First-principles data

- body-centered tetragonal indium metal: r²SCAN volume of the unit cell 52.68 Å³, number of atoms in the cell 2, volume per atom 26.34 Å³
- indium gallium aluminum phosphide (InGa$_2$AlP$_4$) (space group Cm, no. 8): PET-MAD-S 1.6 (machine-learned potential) unit cell volume 346.1 Å³, number of formula units Z 2, volume per atom 21.63 Å³
- yttrium platinum silicide (Y$_2$Pt$_5$Si$_2$) (space group P4/mmm, no. 123): r²SCAN volume of the conventional unit cell (9 atoms) 154.3 Å³, volume per atom 17.14 Å³
- Ge4SSe3 (space group Pmm2): rev-vdW-DF2 unit cell volume 178.4 Å³, number of formula units Z 1
- spinel CuV$_2$S$_4$: OFR2 unit-cell volume (56 atoms) 931.3 Å³
- Sr2CoIrO6 (space group I4/m): r²SCAN unit-cell volume (20 atoms) 240.6 Å³
- scheelite zirconium orthogermanate: PET-OMat-S (machine-learned potential) volume of the conventional unit cell 258.1 Å³, number of formula units Z 4
- K2ZrS2F2 (space group C2/m): r2SCAN+rVV10 volume of the conventional unit cell (14 atoms) 295.3 Å³
- Pd-Zn compound Pd$_3$Zn (space group R$\bar{3}$m, no. 166): r2SCAN+SOC unit cell volume (hexagonal axes, 12 atoms) 174.2 Å³
- GeGa2Se2Te2 (space group I-4m2): r²SCAN unit cell volume (14 atoms) 346.3 Å³
- ferroelectric lithium metaniobate: PET-MAD-S 1.6 (machine-learned potential) unit cell volume (hexagonal axes) 316.1 Å³, number of formula units Z 6
- Ni-Cu-Ti compound Ni$_2$CuTi (space group I4/mmm, no. 139): rev-vdW-DF2 unit cell volume 95.20 Å³, number of formula units Z 2, volume per atom 11.90 Å³
- silicon(IV) selenide (SiSe$_2$) (space group Fdd2, no. 43): PET-MAD-S 1.6+D3(BJ) (machine-learned potential) volume of the conventional unit cell 606.3 Å³, number of formula units Z 8
- Au1 Br1 O1 (space group P2$_1$/c, no. 14): r2SCAN+D4 conventional cell volume (Z = 4) 247.0 Å³
- cesium tin oxide (Cs$_2$Sn$_2$O$_3$) (space group Pmn2$_1$, no. 31): r2SCAN+rVV10 cell volume 370.6 Å³, number of formula units Z 2, volume per atom 26.47 Å³
- scandium telluride (Sc$_2$Te) (space group P6$_3$mc, no. 186): PBEsol unit cell volume (Z = 2) 151.9 Å³, volume per atom 25.32 Å³
- Sr-Mg-Al compound Sr$_2$MgAl (space group P4mm, no. 99): HSE06 unit cell volume (4 atoms) 139.7 Å³, volume per atom 34.93 Å³
- gallium potassium oxide (GaKO$_2$) (space group P6$_3$/mmc, no. 194): PBEsol conventional cell volume (8 atoms) 110.3 Å³
- lead magnesium molybdenum oxide (Pb$_2$MgMoO$_6$) (space group Fm$\bar{3}$m, no. 225): r2SCAN+U conventional cell volume 503.6 Å³, number of atoms in the cell 40, volume per atom 12.59 Å³
- AgNbS3 (space group R3c): MACE-MPA-0 (machine-learned potential) unit-cell volume (hexagonal axes) 625.0 Å³, number of formula units Z 6
- CdCaTe2 (space group P4/mmm): LDA unit cell volume (Z = 1) 114.4 Å³
- Al4 As4 Cd1 Se1 (space group R3m, no. 160): r²SCAN cell volume (hexagonal axes) 715.5 Å³, number of atoms in the cell 30
- zirconium niobium boride (ZrNbB$_4$) (space group Pmmm, no. 47): PBE conventional cell volume (6 atoms) 58.53 Å³
- potassium iridium telluride (KIrTe$_2$) (space group P$\bar{3}$m1, no. 164): PBEsol0 cell volume V 108.9 Å³, number of formula units Z 1
- lanthanum ruthenium boride (LaRu$_4$B$_4$) (space group P4$_2$/n, no. 86): PBE unit cell volume (18 atoms) 230.4 Å³, volume per atom 12.80 Å³
- AgAl (space group P-6m2): r²SCAN volume of the conventional unit cell 32.75 Å³, number of formula units Z 1
- Sc-Pd-Ag compound Sc$_3$PdAg$_2$ (space group P4/mmm, no. 123): r²SCAN unit-cell volume 115.2 Å³, number of atoms in the cell 6
- Cl3 I2 Ta1 (space group Pmmn, no. 59): r2SCAN+D4 unit cell volume 457.1 Å³, number of atoms in the cell 12, volume per atom 38.09 Å³
- F2 H1 Li6 N6 Tc3 (space group P6$_3$/mcm, no. 193): r²SCAN unit cell volume 311.0 Å³, number of atoms in the cell 36
- As1 Ga1 N3 Sc3 (space group P3m1, no. 156): PBEsol unit cell volume (8 atoms) 126.7 Å³, volume per atom 15.83 Å³
- Mg-La-Rh compound Mg$_2$LaRh (space group Cmcm, no. 63): PET-MAD-S 1.6 (machine-learned potential) unit-cell volume (Z = 4) 363.9 Å³
- Ga1 S4 Sb3 Te2 (space group Cm, no. 8): PET-OMAD-S (machine-learned potential) volume of the unit cell 622.8 Å³, number of formula units Z 2, volume per atom 31.14 Å³